Within PBE, Cs$_{2}$HgPt in #225 is found to have a cell volume V (Z = 4) of 629.8 Å³ and a volume per atom of 39.36 Å³. Within revPBE+D3, orthorhombic cesium lead bromide is found to have a conventional cell volume of 815.6 Å³ and a number of atoms in the cell of 20. titanyl nitrate (TiO(NO$_{3}$)$_{2}$) in #5 was studied in r2SCAN+rVV10, where its conventional cell volume (40 atoms) equals 480.8 Å³. ilmenite cadmium metastannate in #148 was studied in HSE06, where its unit cell volume (hexagonal axes) equals 389.7 Å³ and its number of atoms in the cell equals 30. Within r2SCAN+D3(BJ), TeS2 in C2 (remark: doubtful: it relaxed to a cell whose proportions differ from the given one's by over 8%) is found to have a volume of the conventional unit cell (6 atoms) of 162.9 Å³. Within PBE, CuLiO$_{4}$P in #148 (remark: not the ground state) is found to have a unit cell volume (hexagonal axes, Z = 6) of 484.1 Å³. Within r²SCAN, LiZrPdAl in P4/nmm is found to have a conventional cell volume of 130.0 Å³ and a number of atoms in the cell of 8. Within MEAM (force field), Pd in Fm-3m is found to have a volume of the conventional unit cell of 58.82 Å³ and a number of atoms in the cell of 4. PdAlSn in F-43m was studied in r²SCAN, where its unit cell volume equals 233.9 Å³ and its number of atoms in the cell equals 12. Within GFN1-xTB (tight binding), C$_{3}$Ti$_{2}$V$_{2}$ in #12 is found to have a unit cell volume (Z = 2) of 140.2 Å³ and a volume per atom of 10.02 Å³. tellurium trioxide (TeO$_{3}$) in #167 was studied in r2SCAN+D4, where its cell volume V (hexagonal axes, Z = 6) equals 272.2 Å³ and its volume per atom equals 11.34 Å³. Within PET-OMat-S (machine-learned potential), Nb5MnIr4 in P4/mmm is found to have a volume of the unit cell of 158.8 Å³, a number of formula units Z of 1 and a volume per atom of 15.88 Å³. BaPdZn$_{2}$ in #160 was studied in r2SCAN+SOC, where its unit cell volume (hexagonal axes, Z = 3) equals 291.7 Å³. Within r²SCAN, Cr$_{3}$NPd in #115 is found to have a cell volume V of 62.75 Å³ and a number of formula units Z of 1. Within PBE, Ag$_{9}$InSbSn in #99 is found to have a unit-cell volume (12 atoms) of 233.0 Å³ and a volume per atom of 19.41 Å³. Within r2SCAN+rVV10, Cs$_{2}$GaNaP$_{2}$ in #72 is found to have a volume of the unit cell of 686.2 Å³ and a number of formula units Z of 4.